Calculated properties

At the SevenNet-l3i5 (machine-learned potential) level, HfZr3O8 (C2/m, monoclinic) shows a cell volume V of 316.3 Å³ and a number of formula units Z of 2.

At the r2SCAN level, PbAl2O4 (Ama2, orthorhombic) shows a cell volume of 398.2 Å³, a number of formula units Z of 4 and a volume per atom of 14.22 Å³.

At the PBEsol level, Cu2Bi (P6_3/mmc, hexagonal) shows a cell volume of 104.0 Å³ and a number of formula units Z of 2.

At the SevenNet-0 (machine-learned potential) level, ordered W0.25Mo0.75C (Pmm2, orthorhombic) shows a unit cell volume of 84.21 Å³ and a number of atoms in the cell of 8.

At the r2SCAN level, t-Fe3B (I-4, tetragonal) shows a volume of the conventional unit cell (Z = 8) of 316.2 Å³ and a volume per atom of 9.880 Å³.

At the PET-MAD-S 1.6 (machine-learned potential) level, D0a Cu3Al shows a conventional cell volume (Z = 2) of 96.24 Å³.

According to r2SCAN, Sr5Pd6P6 (Pmma, orthorhombic) has a cell volume (34 atoms) of 699.7 Å³ and a volume per atom of 20.58 Å³.

At the HSE06 level, ordered Mo2CSi0.5Ge0.5 (P-6m2, hexagonal) shows a unit cell volume (8 atoms) of 102.7 Å³.

According to r2SCAN+rVV10, Mo3Al2B10 (R-3m) has a volume of the conventional unit cell (hexagonal axes, 45 atoms) of 392.9 Å³.

At the MACE-MPA-0 (machine-learned potential) level, Nb2RuCo3 (R-3m, rhombohedral) shows a unit cell volume (hexagonal axes) of 241.7 Å³, a number of formula units Z of 3 and a volume per atom of 13.43 Å³.

According to r2SCAN, zinc-blende GaP (F-43m) has a cell volume V (Z = 4) of 162.1 Å³.

According to PBE, Rh2TiSn (I4/mmm, tetragonal) has a conventional cell volume (8 atoms) of 126.9 Å³.

At the MACE-MPA-0 (machine-learned potential) level, ZrTiGe2Si2 (F222) shows a cell volume V of 386.8 Å³ and a number of formula units Z of 4.

According to HSE06, Al5P4Sb (I-4) has a cell volume V (20 atoms) of 440.1 Å³ and a volume per atom of 22.01 Å³.

At the PET-OMat-S (machine-learned potential) level, FeRu7 (Fm-3m, cubic) shows a cell volume (32 atoms) of 432.0 Å³.

According to r2SCAN+D4, Ta4SeS (P4mm, tetragonal) has a unit cell volume of 108.5 Å³ and a number of formula units Z of 1.

According to r2SCAN+rVV10, C10H8I4N2Pd (P2_1/c, monoclinic) has a conventional cell volume of 851.5 Å³ and a number of atoms in the cell of 50.

At the r2SCAN level, Nb2TiTa5 (Imm2) shows a cell volume V of 286.5 Å³ and a number of atoms in the cell of 16.

At the PBEsol level, Na2Hf3ZrN6 (Cm) shows a cell volume V of 300.2 Å³, a number of atoms in the cell of 24 and a volume per atom of 12.51 Å³.

According to LDA, ordered CuIn0.5Ga0.5O2 (C2/m, monoclinic) has a cell volume (16 atoms) of 193.3 Å³ and a volume per atom of 12.08 Å³.

According to PBE, Cd3Ga2O6 (R3m, rhombohedral) has a volume of the unit cell (hexagonal axes) of 459.8 Å³ and a number of atoms in the cell of 33.

At the r2SCAN level, B2 MgAg (Pm-3m, cubic) shows a cell volume V of 35.88 Å³ and a number of atoms in the cell of 2.

According to PET-OMAD-S (machine-learned potential), Cd2MgSTe2 (Cm) has a unit cell volume of 363.3 Å³, a number of atoms in the cell of 12 and a volume per atom of 30.28 Å³.

According to revTPSS, B2 NiGa has a volume of the conventional unit cell (Z = 1) of 23.60 Å³.